Within r2SCAN, Ba2LaInO5 (Cmc21) is found to have a highest polar longitudinal frequency of 558 cm-1. In(NH3)(NH2)F2 (P21/c) was studied in r2SCAN and r2SCAN+rVV10, where its highest polar longitudinal frequency equals 3515 cm-1. K3ScSi2O7 (P63/mmc) was studied in r2SCAN, where its highest polar longitudinal frequency equals 1091 cm-1. Na3OCl (Pm-3m) was studied in r2SCAN, where its highest polar longitudinal frequency equals 478 cm-1. CuTi2O5 (C2/c) was studied in r2SCAN and HSE06, where its highest polar longitudinal frequency equals 933 cm-1. CrOF (Cmcm) was studied in r2SCAN+U+rVV10 and HSE06, where its highest polar longitudinal frequency equals 753 cm-1. C7H8MnO7 (P3221) was studied in r2SCAN+rVV10 and HSE06, where its highest polar longitudinal frequency equals 3806 cm-1. BaSrZnP2 (Cmc21) was studied in r2SCAN and r2SCAN+rVV10, where its highest polar longitudinal frequency equals 298 cm-1. Within r2SCAN, wolframite-type MgMoO4 (P2/c) is found to have a highest polar longitudinal frequency of 923 cm-1. Within r2SCAN, GeRuS (Pmn21) is found to have a highest polar longitudinal frequency of 438 cm-1. Within r2SCAN, Ag2SnGeS4 (Pmn21) is found to have a highest polar longitudinal frequency of 405 cm-1. NdBi2O4I (P4/mmm) was studied in r2SCAN, where its highest polar longitudinal frequency equals 511 cm-1.